HfTiN in Pmn21; DFT-PBE; cell volume (6 atoms) 83.87 Å³
Ni<sub>8</sub>O<sub>7</sub> (nickel oxide) in Pmmm; DFT-r2SCAN; cell volume V (Z = 1) 139.8 Å³
YPdGe (yttrium palladium germanide) in F-43m; DFT-r2SCAN; unit cell volume 261.4 Å³; number of atoms in the cell 12
NiSi<sub>2</sub> (nickel silicide) in I4/mmm; GFN1-xTB (tight binding) (remark: doubtful: it relaxed to a cell whose proportions differ from the given one's by over 8%); unit cell volume 91.62 Å³; number of formula units Z 2